At the DFT (r2SCAN) level, tetragonal AuRb2Br [P4/mmm] shows a magnetic moment per formula unit of 0.00 μB. At the r2SCAN+D4 level, rhombohedral PSF3 [R3m] shows a magnetic moment of 0.00 μB per formula unit. According to DFT (PBE), orthorhombic NiCo3Fe4 [Cmmm] (remark: another spin order may be lower) has a net moment per formula unit of 16.54 μB. At the DFT (LDA) level, monoclinic PtVTe4 [P2/m] (remark: other calculations of this phase find no net moment) shows a magnetic moment per formula unit of 1.45 μB. At the DFT (r2SCAN) level, orthorhombic Mg2Y [Cmcm] (remark: the magnetic order is undecided) shows a magnetic moment of 0.21 μB/formula unit. According to DFT (LDA), orthorhombic CoMnYGe2 [F222] (remark: doubtful: the result may owe much to the strain of another method's geometry; another spin order may be lower) has a magnetic moment of 3.01 μB/formula unit. According to r2SCAN+rVV10, Pb3Ti2O7 [I4/mmm] has a net moment of 0.00 μB per formula unit. At the DFT (PBEsol) level, Pd4NiPt [P1] (remark: another spin order may be lower) shows a total magnetic moment per formula unit of 2.44 μB. According to r2SCAN+U, monoclinic VCo2O4 [Cm] has a net magnetic moment per formula unit of 4.00 μB. According to DFT (r2SCAN), tetragonal OsTc2WHf2 [P4/mmm] has a total magnetic moment per formula unit of 0.00 μB. According to r2SCAN+rVV10, trigonal NbFe2Sb [P3m1] (remark: the magnetic order is undecided) has a total spin moment of 2.61 μB/formula unit. According to DFT (r2SCAN), orthorhombic Sn2FeGe [Cmcm] has a magnetic moment of 0.00 μB per formula unit. According to DFT (r2SCAN), cubic Ni24Mn3Ge4Sb [Pm-3m] has a net moment of 19.73 μB per formula unit. According to DFT (r2SCAN), hexagonal Mn3Ti3GeSi2 [P-6] has a magnetic moment per formula unit of 7.51 μB. At the DFT (r2SCAN) level, hexagonal CdK6O4 [P63mc] shows a total magnetic moment of 0.00 μB per formula unit. According to DFT (r2SCAN), tetragonal UAsSe [P4/nmm] has a total magnetic moment per formula unit of 2.65 μB.